With r²SCAN+rVV10, we obtain for C₂₀H₂₀Cl₂MnN₄O₂ (space group P1̄, No. 2) a shear modulus of 5.7 GPa, a Young's modulus of 15.4 GPa, a Poisson ratio of 0.34, a density of 1.66 g/cm³, a hydrostatic bulk modulus of 13.2 GPa and a universal anisotropy index of 17.

With PBEsol, we obtain for RbHS (space group Cmcm) (at 3 GPa, started as Cmcm) a lowest optical phonon at the zone centre (negative if imaginary) of 55.28 cm⁻¹, a mean electronic relative permittivity of 3.405 and a long-wavelength refractive index (mean over directions) of 1.845.

Calculations on AgY₅Si₂ (space group I4/mcm, No. 140) with r2SCAN yield a plasma frequency of 1.92 eV, a rms Fermi velocity of 2.42 ×10⁵ m/s, a resistivity times mean free path of 35.3 ×10⁻¹⁶ Ω m², a lowest plasma frequency of 1.78 eV, a highest plasma frequency of 1.98 eV and a resistivity times mean free path along best axis of 34.7 ×10⁻¹⁶ Ω m².

With r²SCAN+rVV10, we obtain for NpF₅ (space group C2/c, No. 15) a site moments (Np) of 1.73 μB.

With mBEEF, we obtain for Co4As4Te3Se (space group R3) (remark: doubtful: it includes the strain energy of another functional's geometry) a formation energy of -0.33 eV/atom.

Calculations on Cu₄SiP₈ (space group I4₁/a, No. 88) with r2SCAN yield a bulk over shear modulus of 1.60, a longitudinal sound speed of 6.53 km/s, a transverse sound speed of 3.81 km/s, a mean sound speed of 4.23 km/s, a Debye temperature of 497 K and a minimum lattice thermal conductivity of 1.2 W/(m K).

Calculations on Li2CaMnCl6 (space group R3) with r²SCAN+U yield a magnetisation of 0.27 T.

Calculations on TiPoO4 (space group P21) with r²SCANh, of the electrons alone, at long wavelengths yield a birefringence of 0.195 and a refractive index of 2.491.

With r2SCAN, we obtain for GaRh₅Ta₂ (space group Pbam, No. 55) a wavelength (dip in reflectance) of 670 nm and a reflectance (dip in reflectance) of 53 %.

Calculations on Rh₁₀As₄P (space group R3̄m, No. 166) with r2SCAN yield an elastic constant (C11) of 315 GPa, an elastic constant (C12) of 154 GPa, an elastic constant (C13) of 179 GPa, an elastic constant (C33) of 291 GPa, an elastic constant (C44) of 111 GPa and an elastic constant (C14) of 37.9 GPa.

With r2SCAN, we obtain for Mo2Ru3 (space group I4/mmm) a density of 11.12 g/cm³, a mean distance to the nearest neighbour of 2.583 Å, a lattice constant a of 3.160 Å, a lattice constant c of 14.82 Å and a mean distance from the Mo site to its 8 nearest neighbours of 2.651 Å.

Calculations on AgRuY₂ (space group P4/mmm, No. 123) with r2SCAN yield an absorption of a small sphere in water (400 to 700 nm) of 20 μm²/μm³ and an absorption of a small sphere in water (700 to 1350 nm) of 6.8 μm²/μm³.

With r2SCAN, we obtain for FeMnSi (303̄2) (space group P6̄2m, No. 189) a surface energy of 2.06 J/m2.

Calculations on Bi₃PbIn₄ (103) (space group I4/mcm, No. 140) with r²SCAN+rVV10 yield a surface energy of 0.50 J/m2.

With r²SCAN+rVV10, we obtain for MnLuRbS₃ (space group Cmcm, No. 63) a distance to the next valence band of its spin of 0.00 eV.

With r²SCAN+rVV10, we obtain for Pb₂AgNaCl₆ (space group R3, No. 146) a computed band gap of 3.77 eV.

With r2SCAN, we obtain for CoZr₆As₂ (space group P6̄2m, No. 189) a nearest neighbours (Zr–Co) of 2.57 Å and a nearest neighbours (Zr–As) of 2.88 Å.

With r²SCAN+U, we obtain for SrMn(PO4)2 (space group C2/m) a field gradient Vzz (Sr) of -7.90 ×10²¹ V/m², a field gradient's asymmetry (Sr) of 0.22, a quadrupole coupling size (Sr) of 58.2 MHz, a highest NQR line (Sr) of 9.67 MHz, a field gradient Vzz (Mn) of -3.20 ×10²¹ V/m² and a field gradient's asymmetry (Mn) of 0.14.

With r²SCAN+U, we obtain for Fe₄CoF₁₅ (space group P2₁/m, No. 11) a largest atomic moment of 4.08 μB, a magnetisation of 0.00 T and a lead of parallel spins over the best other order of -121.2 meV per magnetic atom.

Calculations on Cu6FeSnS8 (space group F-43m) with r2SCAN yield a field gradient Vzz (Cu) of -0.84 ×10²¹ V/m², a field gradient's asymmetry (Cu) of 0.22, a quadrupole coupling size (Cu) of 4.46 MHz, a highest NQR line (Cu) of 2.25 MHz, a field gradient Vzz (Fe) of 0.00 ×10²¹ V/m² and a field gradient Vzz (Sn) of 0.00 ×10²¹ V/m².

Calculations on SnAl₃Sc₄ (space group Pmm2, No. 25) with r2SCAN yield a formation energy of -0.46 eV/atom.

Calculations on a disordered solid solution of CdₓAg₁₋ₓS (x = 0.875) (space group P6₃mc, No. 186) with r²SCAN+rVV10 yield a volume of 24.7 Å³/atom.

Calculations on SnZnMn (space group P4/nmm, No. 129) (on the lattice of MnZnGe) with HISS yield a density of states within about 0.2 eV of the Fermi level of 0.272 states/eV per atom, a spin polarisation near the Fermi level of -29.85 % and a largest spin moment on one atom of 4.176 μB.

Calculations on CaV₂O₁₀P₂ (space group Fdd2, No. 43) with r²SCAN+U yield a Curie Weiss temperature of 8.3 K.